Simulation summary

Calculations on TaNb2Pd3 [No. 123] with SG4 yield a cell volume (Z = 1) of 94.53 Å³. Calculations on Ta3V2Re6Si [No. 65] with N12 yield a cell volume (24 atoms) of 353.5 Å³. Calculations on Co2GeS4 [No. 121] with MACE-MPA-0 (machine-learned potential) yield a cell volume of 256.5 Å³ and a number of atoms in the cell of 14. Calculations on La3In4Ge [No. 140] with r2SCAN+rVV10 yield a cell volume of 902.4 Å³, a number of atoms in the cell of 32 and a volume per atom of 28.20 Å³. With r²SCAN, we obtain for calcium perrhenate [No. 164] a cell volume (11 atoms) of 205.3 Å³. Calculations on C28H24N2O4Te4 [P-1] with r2SCAN+rVV10 yield a cell volume of 700.2 Å³, a number of formula units Z of 1 and a volume per atom of 11.29 Å³. Calculations on HfTi2C2 [No. 156] with PBEsol yield a cell volume (10 atoms) of 130.4 Å³ and a volume per atom of 13.04 Å³. Calculations on Co2Sn2Si [No. 164] with HSE06 yield a cell volume (Z = 1) of 82.68 Å³. Calculations on IrCo [No. 166] with PBE (remark: not the ground state) yield a cell volume (hexagonal axes) of 77.52 Å³ and a number of formula units Z of 3. With PET-MAD-S 1.6 (machine-learned potential), we obtain for copper(II) oxide [No. 136] a cell volume (8 atoms) of 94.13 Å³. With r²SCAN, we obtain for diniobium nitride [No. 141] a cell volume (12 atoms) of 159.6 Å³. With r²SCAN, we obtain for Sr2HfO3 [No. 71] a cell volume (12 atoms) of 199.7 Å³. With r²SCAN, we obtain for InGaO3 [No. 33] a cell volume (40 atoms) of 476.8 Å³ and a volume per atom of 11.92 Å³. Calculations on ZnHfF6 [No. 163] with r²SCAN yield a cell volume of 214.6 Å³, a number of atoms in the cell of 16 and a volume per atom of 13.41 Å³. With PBE+D3(BJ), we obtain for HgZnSeTe [No. 25] a cell volume of 116.6 Å³ and a number of formula units Z of 1. With HSE06, we obtain for Ho3Th2Pa3O16 [No. 229] a cell volume (Z = 4) of 1262 Å³.